Computed values

HSE06 predicts that Ba<sub>Zr</sub> in non-crystalline Zr–O (33.3 at.% Zr and 66.7 at.% O) (mean over sites) (remark: this method failed its lab check; a learned potential made the glass) has a (1-/0) defect level above the top of the valence band of 2.13 eV, a (1-/0) defect level below the bottom of the conduction band of 3.08 eV, a (2-/1-) defect level above the top of the valence band of 1.42 eV, a (2-/1-) defect level below the bottom of the conduction band of 3.79 eV, a (2-/0) defect level above the top of the valence band of 1.78 eV and a (2-/0) defect level below the bottom of the conduction band of 3.43 eV.

r²SCAN+rVV10 with HSE06 band edges predicts that Sc<sub>Zr</sub> in ZrS<sub>2</sub> (zirconium disulfide) (P6<sub>3</sub>mc) (remark: further charges may be stable) has a (1-/0) defect level above the top of the valence band of 0.03 eV and a (1-/0) defect level below the bottom of the conduction band of 1.76 eV.